Simulation summary

Q: What does r2SCAN+rVV10 give for Sn2ZrTe4 (space group Pbam)?
A: The unit cell volume (14 atoms) is 476.8 Å³.

Q: What does HSE give for MgBa2SeO6 (space group Fm-3m)?
A: The unit cell volume is 500.7 Å³ and the number of atoms in the cell is 40.

Task: estimate the MACE-MPA-0 (machine-learned potential) result for Pb4Sb2O (space group I4/mmm).
Answer: unit cell volume (Z = 2) 405.0 Å³ and volume per atom 28.93 Å³

Task: estimate the PET-OMAD-S (machine-learned potential) result for Zn4CdMgSe2Te4 (space group C222).
Answer: unit cell volume 666.8 Å³ and number of atoms in the cell 24

Task: estimate the HSE06+D3 result for rock-salt TiN (space group Fm-3m).
Answer: unit cell volume (Z = 4) 72.00 Å³

Q: What does r²SCAN give for WLi2F6 (space group P312)?
A: The unit cell volume (9 atoms) is 97.31 Å³ and the volume per atom is 10.81 Å³.

Task: estimate the r2SCAN+U result for TcFeMg2O6 (space group R3).
Answer: unit cell volume (hexagonal axes) 309.3 Å³, number of formula units Z 3 and volume per atom 10.31 Å³

Task: estimate the GGA-PBEsol result for MoTiB4 (space group Pmmm).
Answer: unit cell volume (Z = 1) 50.81 Å³

Task: estimate the r²SCAN result for Ga2ZnO4 (space group I-42d).
Answer: unit cell volume (28 atoms) 332.4 Å³ and volume per atom 11.87 Å³

Task: estimate the r2SCAN+D4 result for rhombohedral Sb2Se3.
Answer: unit cell volume (hexagonal axes) 410.5 Å³ and number of formula units Z 3

Q: What does r2SCAN+rVV10 give for MgSnSe2 (space group P6_3mc)?
A: The unit cell volume is 225.2 Å³ and the number of atoms in the cell is 8.

Task: estimate the r2SCAN+SOC result for TiMo2Si2C5 (space group R3m).
Answer: unit cell volume (hexagonal axes, Z = 3) 353.8 Å³